Calculations on Co(NO3)2·2H2O (P21/c) with r2SCAN+U+rVV10 yield a hole density-of-states effective mass of 9.4 mₑ, an effective density of states in the valence band at room temperature of 7.2e+20 cm⁻³ and a splitting between the top valence band and the next same-spin band of 0.06 eV.

With r2SCAN+rVV10, we obtain for C6H8Li2O4 (P-1) a hole density-of-states effective mass of 10 mₑ, an effective density of states in the valence band at room temperature of 8.4e+20 cm⁻³ and an energy spacing of the two uppermost valence bands of 0.01 eV.

With r2SCAN+rVV10, we obtain for tungsten(VI) dichloride dioxide (Pmc2₁, No. 26) a hole density-of-states effective mass of 4.2 mₑ, an effective density of states in the valence band at room temperature of 2.2e+20 cm⁻³ and an energy spacing of the two uppermost valence bands of 0.00 eV.

With r2SCAN+rVV10, we obtain for CrSbS4 (C2/m) a hole density-of-states effective mass of 2.7 mₑ, an effective density of states in the valence band at room temperature of 1.1e+20 cm⁻³ and a splitting between the top valence band and the next same-spin band of 0.04 eV.

Calculations on SrMo₂O₁₁Se₂ (P1̄, No. 2) with r2SCAN+rVV10 yield a hole density-of-states effective mass of 5.0 mₑ, an effective density of states in the valence band at room temperature of 2.8e+20 cm⁻³ and an energy spacing of the two uppermost valence bands of 0.19 eV.